First-principles data

According to r2SCAN, $\mathrm{H_{i}}$–$\mathrm{Vac_{Si}}$ in zircon-type ZrSiO$_{4}$ (remark: the host may rearrange around v_Si–H_i(0); the host may rearrange around v_Si(-1); v_Si can rearrange into a lower defect) has an E$_{bind}$ for $\mathrm{Vac_{Si}}$′ + $\mathrm{H_{i}}^{•}$ -> ($\mathrm{Vac_{Si}}$–$\mathrm{H_{i}}$)$^{×}$ (energy cost of separating the pair) of 2.47 eV. According to HSE06 with spin–orbit coupling, free carriers (electrons) in MoSr$_{3}$O$_{6}$ [P2$_{1}$/c, no. 14] has a Seebeck coefficient at 900 K and a carrier concentration of 1e+18 cm⁻³ of -743 uV/K, a Seebeck coefficient at 900 K and a carrier concentration of 1e+19 cm⁻³ of -545 uV/K, a Seebeck coefficient at 900 K and a carrier concentration of 1e+20 cm⁻³ of -349 uV/K and a Seebeck coefficient at 900 K and a carrier concentration of 1e+21 cm⁻³ of -165 uV/K. At the r2SCAN level, a (11$\bar{2}$0) thin film of SrBaF$_{2}$ (~9 Å thick, indexed on the ordered crystal's axes, outermost Ba replaced by Mg) shows a near-Fermi-level density of states (DOS, window half-width ≈ 0.2 eV) of 0.391 states/eV per atom. According to PET-OMAD-S (machine-learned potential), PdAu2In [P4/mmm] has a lowest zone-center optical phonon frequency (negative if imaginary) of 73.65 cm⁻¹. According to r2SCAN, Ni$_{2}$Zr$_{3}$Si$_{3}$ [Cmcm, no. 63] has a Fermi-level density of states of 0.43 per eV per atom. According to MS-PBEl, SrSe$_{4}$ [C2/c, no. 15] has a theoretical band gap of 0.7 eV. According to r²SCAN+U+rVV10, In$_{2}$MnCsCl$_{5}$ [I4/mcm, no. 140] has an EFG tensor eigenvalue V$_{zz}$ for Cs of -0.52 ×10²¹ V/m², a quadrupole asymmetry parameter for cesium of 0.00, a magnitude of C$_{Q}$(Cs) of 0.043 MHz, a highest nuclear quadrupole resonance frequency of cesium of 0.009 MHz, an EFG tensor eigenvalue V$_{zz}$ for Mn of -1.77 ×10²¹ V/m² and a quadrupole asymmetry parameter for manganese of 0.00. At the r2SCAN level, a self-trapped hole (STH) in U$_{3}$CdNa$_{4}$N$_{8}$ [R$\bar{3}$m, no. 166] (remark: no self-trapped carrier was found) shows an energy gain of the trapped state over the delocalized state of 0.00 eV. According to r2SCAN, Ru$_{5}$MnTi$_{6}$ [Immm, no. 71] has an elastic constant C$_{44}$ of 88.1 GPa, an elastic constant C$_{55}$ of 164 GPa and an elastic constant C$_{66}$ of 87.5 GPa. At the HSE06 level, HfHo$_{2}$S$_{5}$ [Pnma, no. 62] (remark: 4f levels left out) shows a theoretical band gap of 2.0 eV. According to r2SCAN, GaPt$_{2}$Si [P2$_{1}$/m, no. 11] (remark: metallic, and in good metals electrons carry most of the heat) has a K/G of 2.57, a longitudinal speed of sound of 4.45 km/s, a transverse wave speed c$_{T}$ of 2.25 km/s, an average sound velocity of 2.52 km/s, a Debye temperature T$_{D}$ of 302 K and a minimum lattice thermal conductivity κ$_{min}$ of 0.80 W/m·K. At the r²SCAN+U level, UTl$_{3}$F$_{8}$ [I4/mmm, no. 139] shows a Bader partial charge averaged over Tl sites of 0.92 e, a Bader partial charge averaged over U sites of 3.18 e and a Bader partial charge averaged over F sites of -0.74 e. At the rVV10 level, Ga$_{8}$TeSe$_{7}$ [P3m1, no. 156] ([11$\bar{2}$0] axis strained uniaxially by -0.75%) shows an elastic strain energy of 0.354 meV per atom and a σ$_{uniaxial}$ (tensile > 0) of -0.575 GPa. At the r²SCAN+SOC level, Ga$_{3}$ZnTa$_{2}$ [R$\bar{3}$m, no. 166] shows an average volume per atom of 15 Å³/atom. At the HSE06 level, EuLiBr$_{4}$ [I4$_{1}$/a, no. 88] shows a theoretical band gap of 0.6 eV. According to r2SCAN, Ga$_{5}$Rh$_{3}$Y$_{2}$ [Ibam, no. 72] has a Fermi-level density of states of 0.37 per eV per atom. According to r2SCAN, Zn$_{2}$AgMg$_{3}$Y$_{3}$ [P$\bar{6}$2m, no. 189] (remark: metallic, and in good metals electrons carry most of the heat) has a K/G of 2.06, a longitudinal speed of sound of 4.61 km/s, a transverse wave speed c$_{T}$ of 2.50 km/s, an average sound velocity of 2.79 km/s, a Debye temperature T$_{D}$ of 292 K and a minimum lattice thermal conductivity κ$_{min}$ of 0.66 W/m·K. According to r²SCAN and r²SCAN+rVV10, GaSr$_{3}$Na$_{3}$As$_{4}$ [P6$_{3}$mc, no. 186] has a high-frequency dielectric constant of 7.32, an ionic contribution to the dielectric constant of 6.99, a RI of 2.71, an optical anisotropy Δn of 0.144, a below-bandgap Fresnel reflectance of 0.212 and an electronic polarisability of 48.2 Å³ per formula unit. At the r²SCAN+rVV10 level, MoTa$_{4}$S$_{10}$ [Cm, no. 8] shows a ΔH$_{f}$ of -1.2 eV per atom. At the r2SCAN level, Hf$_{3}$CeO$_{8}$ [P$\bar{1}$, no. 2] (at 600 kelvin) shows a lattice thermal conductivity (κ$_{l}$) along [100] of 2.0 W/m·K, a lattice contribution to the b-axis thermal conductivity of 2.2 W/m·K and a κ$_{ph}$ ∥ c of 2.0 W/m·K. According to r²SCAN+rVV10, W(110) deposited on TaN-terminated TaN(11$\bar{2}$1) (ε-TaN type) has an interfacial work of separation of 3.61 J/m², a W$_{ad}$ (capped at 2γ_metal) of 3.61 J/m², a Young's contact angle of 94.5 deg and a metal–substrate distance of 2.02 Å. At the r²SCAN with spin–orbit coupling level, free carriers (electrons) in SnBa$_{3}$O [Imma, no. 74] (remark: The undoped crystal's own electrons and holes change the coefficient by 10 μV/K or more up to 10¹⁹ per cm³ at 300 K, up to 10²⁰ at 600 K and up to 10²⁰ at 900 K, and the second set's often at heavier doping and lower temperature too. Those values, of which some even have their sign reversed, hang on the gap, and on giving electrons and holes the same relaxation time. r2SCAN can close a real gap) shows a peak thermoelectric power factor per relaxation time at 300 K of 6.5 ×10¹⁰ W/(m K² s), a peak thermoelectric power factor per relaxation time at 600 K of 24 ×10¹⁰ W/(m K² s) and a peak thermoelectric power factor per relaxation time at 900 K of 47 ×10¹⁰ W/(m K² s). According to r²SCAN+rVV10, the cubic ScPt(110)/orthorhombic InOF(011) interface (remark: this method failed a lab check: work of separation) has an interfacial work of separation of 2.33 J/m². At the MS-B86bl level, $\mathrm{Vac_{Mg}}^{×}$ (site 1 of 3) in GaCuMg$_{6}$O$_{8}$ [P4/mmm, no. 123] (32-atom simulation cell, with respect to the elemental phases) (remark: doubtful: it includes the strain energy of another functional's geometry) shows a formation energy of 3.5 eV.